Calculated properties

We ran r2SCAN+rVV10 with HSE06 band edges on P3121 Te(10-10) on P-3m1 Ge2Sb2Te5(0001) and found that its ΔEv (Te relative to Ge2Sb2Te5) is -0.0991 eV and its ΔEc (Te relative to Ge2Sb2Te5) is -0.0202 eV.

We ran r2SCAN+rVV10 with HSE06 band edges on the cubic CaTe(100)/tetragonal AgTcO4(112) interface and found that its ΔEv (CaTe relative to AgTcO4) is 2.32 eV and its ΔEc (CaTe relative to AgTcO4) is 1.83 eV.

We ran r2SCAN+rVV10 with HSE06 band edges on the rhombohedral CaPtF6(01-12)/perovskite SrBiO3(011) interface and found that its ΔEv (CaPtF6 relative to SrBiO3) is -3.01 eV and its ΔEc (CaPtF6 relative to SrBiO3) is 0.54 eV.

We ran r2SCAN+rVV10 with HSE06 band edges on the trigonal La2O3(0001)/hexagonal AlN(10-10) interface, lattice match 2 and found that its ΔEv (La2O3 relative to AlN) is -0.502 eV and its ΔEc (La2O3 relative to AlN) is -0.872 eV.

We ran r2SCAN+rVV10 with HSE06 band edges on I-42d MgGeAs2(110) on I-42d AgAlSe2(110) and found that its ΔEv (MgGeAs2 relative to AgAlSe2) is 0.791 eV and its ΔEc (MgGeAs2 relative to AgAlSe2) is -0.00828 eV.

We ran r2SCAN+rVV10 with HSE06 band edges on the hexagonal WS2(0001)/α-B6O(0001) interface and found that its ΔEv (WS2 relative to B6O) is 2.07 eV and its ΔEc (WS2 relative to B6O) is 0.772 eV.

We ran r2SCAN+rVV10 with HSE06 band edges on the cubic AgBr(100)/orthorhombic RuP2(101) interface and found that its ΔEv (AgBr relative to RuP2) is -1.13 eV and its ΔEc (AgBr relative to RuP2) is -0.23 eV.

We ran r2SCAN+rVV10 on the tetragonal CdSnAs2(110)/tetragonal InGaAs2(100) [zincblende (110)] interface (remark: not checked against measurements) and found that its ΔEv (CdSnAs2 relative to InGaAs2) is -0.07 eV and its ΔEc (CdSnAs2 relative to InGaAs2) is -0.30 eV.

We ran r2SCAN+rVV10 with HSE06 band edges on the orthorhombic AlGaN2(100) [wurtzite (11-20)]/tetragonal ZnGa2S4(100) interface and found that its ΔEv (AlGaN2 relative to ZnGa2S4) is 1.58 eV and its ΔEc (AlGaN2 relative to ZnGa2S4) is 2.39 eV.

We ran r2SCAN+rVV10 with HSE06 band edges on I-42d AgGaTe2(110) on I41/amd ZrSiO4(110) and found that its ΔEv (AgGaTe2 relative to ZrSiO4) is 4.15 eV and its ΔEc (AgGaTe2 relative to ZrSiO4) is -1.28 eV.

We ran r2SCAN+rVV10 with HSE06 band edges on the monoclinic MgMoO4(110)/tetragonal AlGaAs2(100) [zincblende (110)] interface and found that its ΔEv (MgMoO4 relative to AlGaAs2) is -4.26 eV and its ΔEc (MgMoO4 relative to AlGaAs2) is -0.896 eV.

When the tetragonal Bi2O2Se(112)/tetragonal Ag4SiO4(111) interface is calculated with r2SCAN+rVV10 with HSE06 band edges, the ΔEv (Bi2O2Se relative to Ag4SiO4) is 0.20 eV.

When the tetragonal Ga2AsP(100) [zincblende (110)]/rhombohedral Ba2PCl(10-14) interface is calculated with r2SCAN+rVV10 with HSE06 band edges, the ΔEv (Ga2AsP relative to Ba2PCl) is 0.317 eV and the ΔEc (Ga2AsP relative to Ba2PCl) is 0.262 eV.

We ran r2SCAN+rVV10 with HSE06 band edges on the trigonal Se(10-10)/hexagonal CdS(10-10) interface and found that its ΔEv (Se relative to CdS) is 0.948 eV and its ΔEc (Se relative to CdS) is 0.331 eV.

When the rhombohedral RbSmSe2(10-14)/cubic SiC2N4(110) interface is calculated with r2SCAN+rVV10 with HSE06 band edges (remark: 4f levels left out), the ΔEv (RbSmSe2 relative to SiC2N4) is 1.89 eV and the ΔEc (RbSmSe2 relative to SiC2N4) is -1.16 eV.

We ran r2SCAN+rVV10 with HSE06 band edges on the fluorite CaF2(111)/orthorhombic SnS(100) interface and found that its ΔEv (CaF2 relative to SnS) is -4.95 eV and its ΔEc (CaF2 relative to SnS) is 3.31 eV.

When the cubic Ar(100)/orthorhombic GeAsSe(001) interface is calculated with r2SCAN+rVV10 with HSE06 band edges, the ΔEv (Ar relative to GeAsSe) is -4.95 eV and the ΔEc (Ar relative to GeAsSe) is 3.19 eV.

When C2/m Y2Si2O7(110) on R-3m YOF(0001) is calculated with r2SCAN+rVV10 with HSE06 band edges, the ΔEv (Y2Si2O7 relative to YOF) is -0.25 eV and the ΔEc (Y2Si2O7 relative to YOF) is -0.29 eV.

When the hexagonal SrAs(10-10)/rhombohedral B6P(10-11) interface is calculated with r2SCAN+rVV10 with HSE06 band edges, the ΔEv (SrAs relative to B6P) is 1.34 eV and the ΔEc (SrAs relative to B6P) is -1.29 eV.

When the rock-salt MgO(100)/tetragonal PdS(001) interface is calculated with r2SCAN+rVV10 with HSE06 band edges, the ΔEv (MgO relative to PdS) is -1.60 eV and the ΔEc (MgO relative to PdS) is 4.21 eV.

We ran r2SCAN+rVV10 with HSE06 band edges on P-3m1 SnS2(0001) on P21/m PbTi3O7(001) and found that its ΔEv (SnS2 relative to PbTi3O7) is -0.888 eV and its ΔEc (SnS2 relative to PbTi3O7) is -1.89 eV.

When the cubic BaZrO3(110)/cubic CdSe(110) interface is calculated with r2SCAN+rVV10 with HSE06 band edges, the ΔEv (BaZrO3 relative to CdSe) is -1.77 eV and the ΔEc (BaZrO3 relative to CdSe) is 1.52 eV.

When the tetragonal SnO2(100)/TiO2(101) [I41/amd] interface is calculated with r2SCAN+rVV10 with HSE06 band edges, the ΔEv (SnO2 relative to TiO2) is 0.401 eV and the ΔEc (SnO2 relative to TiO2) is -0.339 eV.

We ran r2SCAN+rVV10 with HSE06 band edges on the cubic NaBr(100)/tetragonal AlInP2(001) [zincblende (100)] interface, lattice match 3 and found that its ΔEv (NaBr relative to AlInP2) is -2.31 eV and its ΔEc (NaBr relative to AlInP2) is 0.845 eV.